Computed values

HSE06 gives AgCuHgGeTe4 (I-4, no. 82) a conventional cell volume of 488.0 Å³ and a number of formula units Z of 2.
PBEsol predicts that lanthanum lutetium oxide (LaLuO3) (P2_1/m, no. 11) has a unit-cell volume of 141.9 Å³, a number of formula units Z of 2 and a volume per atom of 14.19 Å³.
r2SCAN gives Cs3CuS2 (R-3c, no. 167) a cell volume (hexagonal axes, Z = 6) of 1410 Å³.
HSE06 predicts that Pd2CuSn (P4/mmm, no. 123) has a unit cell volume (Z = 1) of 61.66 Å³.
r2SCAN+rVV10 predicts that Sc2SbTe3 (P3m1, no. 156) has a unit cell volume (Z = 2) of 355.3 Å³ and a volume per atom of 29.61 Å³.
rev-vdW-DF2 predicts that In4Se3S (P3m1, no. 156) has a cell volume V of 233.8 Å³ and a number of formula units Z of 1.
r2SCAN predicts that Li5PtN2 (P2/m, no. 10) has a unit cell volume of 89.28 Å³ and a number of formula units Z of 1.
vdW-DF-C09 predicts that ordered Ba3Mg0.5Hg0.5 (I4/mmm, no. 139) has a unit cell volume (16 atoms) of 663.9 Å³ and a volume per atom of 41.49 Å³.
SevenNet-l3i5 (machine-learned potential) predicts that Li4VH4 (I4/m, no. 87) (remark: not the ground state; doubtful: it relaxed to a cell whose proportions differ from the given one's by over 8%) has a volume of the unit cell (18 atoms) of 150.1 Å³.
r2SCAN predicts that PdPt9Sb2 (P4/mmm, no. 123) has a cell volume (Z = 1) of 193.8 Å³.
LDA gives CuAuBiSn2 (P3m1, no. 156) a unit-cell volume of 111.9 Å³, a number of formula units Z of 1 and a volume per atom of 22.39 Å³.
r2SCAN+rVV10 gives C13H15ClN2O (P2_1, no. 4) a unit cell volume of 569.0 Å³, a number of atoms in the cell of 64 and a volume per atom of 8.890 Å³.
r2SCAN predicts that Be2SnSiSb4 (I-4) has a unit-cell volume of 421.6 Å³ and a number of atoms in the cell of 16.
r2SCAN predicts that In4AsPSb2 (Cm) has a cell volume of 494.7 Å³ and a number of formula units Z of 2.
r2SCAN gives MgH2 (Pa-3) a unit cell volume of 108.8 Å³ and a number of formula units Z of 4.
r2SCAN predicts that Ru2VGa (Fm-3m) has a cell volume of 213.1 Å³ and a number of atoms in the cell of 16.